Calculated properties

Task: estimate the r²SCAN with HSE06 band edges result for a Ta interstitial in M-yttrium tantalate [C2/c] (remark: further charges may be stable).
Answer: (5+/3+) thermodynamic transition level above the valence band edge 3.06 eV and (5+/3+) thermodynamic transition level below the conduction band edge 2.65 eV

Q: What does DFT (r2SCAN) give for O diffusing interstitially in Si3N4 (silicon nitride) (β-phase, 2- charge state) (remark: this method missed its lab check)?
A: The [0 0 1] migration barrier is 0.56 eV.

Q: What does r²SCAN + spin-orbit coupling give for holes in C12H12F4O8Zn [P-1] (remark: The holes are so heavy that they may hop rather than move in bands, which the calculation assumes)?
A: The S (900 K, doping 1e+18 cm⁻³) is 825 μV K⁻¹, the S (900 K, doping 1e+19 cm⁻³) is 627 μV K⁻¹, the S (900 K, doping 1e+20 cm⁻³) is 429 μV K⁻¹ and the S (900 K, doping 1e+21 cm⁻³) is 241 μV K⁻¹.

Task: estimate the hybrid DFT (HSE06) result for K2VI3F [Immm].
Answer: lowest zone-centre optic mode frequency (negative when imaginary) 34.46 cm-1

Q: What does DFT (r2SCAN) give for AgRuTeO6 [P-31c] (at 600 K)?
A: The κ_lat (a axis) is 3.8 W/m-K, the lattice thermal conductivity along the b axis is 3.8 W/m-K and the κL,c is 0.91 W/m-K.

Q: What does dielectric-dependent PBE0 give for amorphous Ga0.7Hf0.3O1.2N0.3 deposited on GaN (remark: a learned potential made the glass)?
A: The calculated forbidden gap width of the dielectric is 4.311 eV.

Q: What does DFT (r2SCAN) give for SrHf(PO4)2 [P-3]?
A: The stiffness matrix element C15 is -0.9 GPa.

Task: estimate the DFT-PBEsol result for Pb2Sb2O4BrCl [Amm2] (-1.6% uniaxial strain along [001]).
Answer: strain energy Es 0.692 meV/atom and uniaxial stress (+ tensile, − compressive) -0.740 GPa

Task: estimate the r²SCAN+rVV10 result for AlPSe [P21/m].
Answer: stiffness matrix element C11 22.6 GPa, stiffness matrix element C12 3.2 GPa, stiffness matrix element C13 6.6 GPa, stiffness matrix element C22 112 GPa, stiffness matrix element C23 16.0 GPa and stiffness matrix element C33 56.9 GPa

Task: estimate the r²SCAN + spin-orbit coupling result for Ru2ZrSi [Fm-3m] (remark: The undoped crystal's own electrons and holes change the coefficient by 10 μV/K or more up to 10¹⁹ per cm³ at 600 K and up to 10¹⁹ at 900 K, and the second set's often at heavier doping and lower temperature too. Those values hang on the gap, and on giving electrons and holes the same relaxation time. HSE06 gives these bands a gap of 0.89 eV).
Answer: intrinsic Seebeck coefficient at 300 K 314 μV K⁻¹, intrinsic Seebeck coefficient at 600 K 161 μV K⁻¹ and intrinsic Seebeck coefficient at 900 K 122 μV K⁻¹

Q: What does r²SCAN+rVV10 give for NaC6O2Br4 [P21/c] (at 300 K)?
A: The phonon frequency below which 50% of the heat is carried for a grain size of 100 nm is 47 cm-1 and the phonon frequency below which 90% of the heat is carried for a grain size of 100 nm is 130 cm-1.

Q: What does r²SCAN+rVV10 with HSE06 band edges give for an O interstitial in Pb2Ti3O8 [C2/m] (remark: further charges may be stable)?
A: The (0/2-) thermodynamic transition level above the valence band edge is 0.82 eV and the (0/2-) thermodynamic transition level below the conduction band edge is 2.00 eV.

Task: estimate the r²SCANh, of the electrons alone, at long wavelengths result for ZnWN2 [P63mc].
Answer: birefringence δ 0.515 and refractive index 3.346

Q: What does DFT (r2SCAN) give for Ni4GeB [C2/c]?
A: The average Bader volume per Ni atom is 10.6 Å^3, the average Bader volume per Ge atom is 12.7 Å^3 and the average Bader volume per B atom is 6.6 Å^3.

Q: What does r²SCAN+D3(BJ) give for TiPt2S3Se3 [P3m1] (-1.5% biaxial strain in the (0001) plane)?
A: The lowest zone-centre optic mode frequency (negative when imaginary) is 19.26 cm-1.

Q: What does DFT (r2SCAN) give for CsMgBeF5 [P1]?
A: The calculated minimum vertical band gap is 7.055 eV.

Q: What does PET-OMAD-S (machine-learned potential) give for AgCd2GaTe4 [I-42m] (+1% biaxial strain in the (001) plane, other dimensions held)?
A: The strain energy Es is 1.858 meV/atom and the average in-plane normal stress (+ tensile, − compressive) is 0.900 GPa.

Q: What does r²SCAN + spin-orbit coupling give for CaMg2CrN4 [Pmn21]?
A: The intrinsic thermopower at 900 K with a scattering rate proportional to the density of states is -153 μV K⁻¹.

Task: estimate the DFT (r2SCAN) result for a substitutional Zn dopant neighboring Na in an interstitial position in c-silicon.
Answer: association energy ((Zn(Si)–Na(i))^× formed from Zn(Si)′ + Na(i)^•, isolated defects minus complex) 0.81 eV and association energy ((Zn(Si)–Na(i))′ formed from Zn(Si)′′ + Na(i)^•, isolated defects minus complex) 1.12 eV

Task: estimate the r²SCAN+rVV10 result for C17H12BrFN2O2 [P-1].
Answer: m*_DOS (electrons) 3.7 m₀, CB effective density of states at 300 K 1.8e+20 cm⁻³, energy separation to the next conduction band 0.03 eV, mh* 3.2 m₀, hole density-of-states effective mass 3.8 m₀ and hole effective density of states (Nv) at 300 K 1.9e+20 cm⁻³

Q: What does hybrid DFT (HSE06) give for Rb2NaUTe4 [P2/m]?
A: The calculated band gap is 0.98 eV.

Q: What does r²SCAN with HSE06 band edges give for amorphous ZrO2 covered by CoTa (remark: a learned potential made the glass; doubtful)?
A: The ΦBp is 3.90 eV.

Q: What does DFT (r2SCAN) give for PbB4O7 (lead tetraborate) [Pmn21]?
A: The energy separation ΔE to the next valence band is 0.19 eV.

Task: estimate the DFT (r2SCAN) result for AlF3 (aluminum fluoride) [P4/nmm].
Answer: dimensionless Fröhlich coupling strength for electrons 3.29, e⁻ polaron binding energy 269 meV, polaron mass for electrons 1.2 m₀, valence-band Fröhlich constant 9.19 and average longitudinal optical (LO) phonon energy 78 meV

Q: What does r²SCAN+rVV10 give for InSbTe3 [P21/m]?
A: The lightness (L*) is 77, the CIE 1976 a* coordinate is 0.00, the color parameter b* is -6 and the CIELAB chroma is 6.

Task: estimate the DFT (r2SCAN) result for Y3Cu3Ga8 [C2/m].
Answer: volume 17.5 Å3/atom

Q: What does rVV10 give for a sheet of Sb3AsS6 [Pmc21] (2 layers)?
A: The cleaving energy is 0.53 J m-2.

Task: estimate the r²SCAN+rVV10 result for Al(OH)2Br·2H2O [C2/c].
Answer: Poisson's ratio 0.33, density 2.28 g/cm3 and elastic anisotropy (universal index) 6.6

Task: estimate the r²SCAN+U+rVV10 result for K3Tl3CrBr8 [C2/m].
Answer: barycentre of the filled part of the Cr 3d band referenced to the valence band edge Ev -1.80 eV, bromine 4p occupation number per atom 5.6 and barycentre of the filled part of the Br 4p band referenced to the valence band edge Ev -2.63 eV

Task: estimate the r²SCAN with independent particles and HSE06's gap, at long wavelengths result for CuGa3P2Se2 [P-4m2].
Answer: long-wavelength birefringence in the independent-particle approximation 0.075 and independent-particle refractive index in the long-wavelength limit 2.88

Q: What does r²SCAN+U give for MgCo(CO3)2 [R-3]?
A: The bulk elastic modulus is 125 GPa.

Task: estimate the DFT (r2SCAN) result for Y3Al3Sn2 [Cmcm].
Answer: principal component of the electric field gradient at the tin site 7.83 ×10²¹ V/m² and EFG asymmetry (Sn) 0.26